InAsS4 (I-4) by AFQMC on cohesion (against r2SCAN) -> correction by AFQMC to the cohesive energy 0.11 eV per atom
Rb2LiCl3 (Cmcm) by AFQMC on cohesion (against r2SCAN+rVV10) -> correction by AFQMC to the cohesive energy -0.02 eV per atom
BeGeP2 (I-42d) by AFQMC on cohesion (against r2SCAN) -> correction by AFQMC to the cohesive energy 0.05 eV per atom